According to PET-OMAD-S (machine-learned potential), monoclinic ScTaO4 (C2/c) has a conventional cell volume (24 atoms) of 261.1 Å³. According to WC, tetragonal NiAg4 (I4/m) has a conventional cell volume of 155.8 Å³ and a number of formula units Z of 2. At the PET-OMat-S (machine-learned potential) level, fcc Co shows a conventional cell volume (4 atoms) of 43.55 Å³. At the r²SCAN level, YHfSn (I4/mmm) shows a conventional cell volume of 311.0 Å³ and a number of formula units Z of 4. According to r2SCAN+rVV10, tetragonal CsAg2VO4 (I-42d) has a conventional cell volume of 504.0 Å³ and a number of formula units Z of 4. At the vdW-DF level, tetragonal SrCa2LaRu (P4/mmm) shows a conventional cell volume (5 atoms) of 184.4 Å³ and a volume per atom of 36.89 Å³. At the GGA-PBEsol level, rhombohedral Ca3Zn3BiSb2H3 (R3) shows a conventional cell volume (hexagonal axes) of 693.6 Å³ and a number of formula units Z of 3. According to GGA-PBE, WC-type NbN (P-6m2) has a conventional cell volume of 21.86 Å³ and a number of atoms in the cell of 2. At the GGA-PBEsol level, PtNiAl3 (P3m1) shows a conventional cell volume of 73.71 Å³, a number of atoms in the cell of 5 and a volume per atom of 14.74 Å³. At the r2SCAN+rVV10 level, triclinic Ba2TeI3 (P-1) shows a conventional cell volume of 510.7 Å³, a number of formula units Z of 2 and a volume per atom of 42.56 Å³. At the SevenNet-0+D3(BJ) (machine-learned potential) level, orthorhombic Sb2Se3 (Pnma) shows a conventional cell volume of 521.3 Å³, a number of formula units Z of 4 and a volume per atom of 26.06 Å³. According to r²SCAN, rhombohedral AlB6As7 (R3) has a conventional cell volume (hexagonal axes) of 625.7 Å³ and a number of atoms in the cell of 42. According to GGA-PBE, rhombohedral TaCoAl4 (R-3m) has a conventional cell volume (hexagonal axes, Z = 3) of 302.8 Å³. According to r2SCAN+rVV10, trigonal Cs2S (P-3m1) has a conventional cell volume of 131.9 Å³ and a number of formula units Z of 1. According to r2SCAN+rVV10, monoclinic CuGaTeS (Cc) has a conventional cell volume of 356.8 Å³, a number of atoms in the cell of 16 and a volume per atom of 22.30 Å³. According to PET-OMat-S (machine-learned potential), cubic CoPt3 (Pm-3m) has a conventional cell volume (4 atoms) of 58.52 Å³. According to SevenNet-l3i5 (machine-learned potential), orthorhombic ordered Ta0.75Nb0.25C (Fmmm) has a conventional cell volume of 361.5 Å³, a number of atoms in the cell of 32 and a volume per atom of 11.30 Å³. According to PET-MAD-S 1.6 (machine-learned potential), tetragonal CuIrIn4 (P4/mmm) has a conventional cell volume (Z = 1) of 127.0 Å³. According to PET-MAD-S 1.6 (machine-learned potential), cubic Rb2PdF6 (Fm-3m) has a conventional cell volume of 620.1 Å³ and a number of formula units Z of 4. According to r²SCAN, trigonal BaPtSeO6 (P312) has a conventional cell volume of 130.1 Å³, a number of atoms in the cell of 9 and a volume per atom of 14.46 Å³. According to r²SCAN, monoclinic Ag6Au3Sn (P2_1/m) has a conventional cell volume of 360.4 Å³ and a number of atoms in the cell of 20. According to LDA, hexagonal BAs (P-6m2) has a conventional cell volume of 70.56 Å³, a number of formula units Z of 2 and a volume per atom of 17.64 Å³. At the GGA-PBEsol level, monoclinic K4AgAuBiSb (Cm) shows a conventional cell volume of 537.7 Å³ and a number of atoms in the cell of 16. According to GGA-PBE, trigonal ordered HgTe0.5Se0.5 (P3m1) has a conventional cell volume (4 atoms) of 136.9 Å³.